First-principles data

Q: What does RPBE give for orthorhombic Mo3Pd13(111) surface [Amm2, no. 38]?
A: The adsorption energy of whole H2 in RPBE is -0.28 eV.